DFT results

## cubic As1 Ca2 [No. 225]
r2SCAN+rVV10 results
average interband ε₂ between 800 and 2500 nm: 0.65

## tetragonal Fe3 Sn1 [No. 139]
r2SCAN results
average interband ε₂ between 800 and 2500 nm: 21

## hexagonal Mg15 Sn1 [No. 187]
r2SCAN results
average interband ε₂ between 800 and 2500 nm: 80

## tetragonal Au1 Ga3 La1 [No. 119]
r2SCAN results
average interband ε₂ between 800 and 2500 nm: 34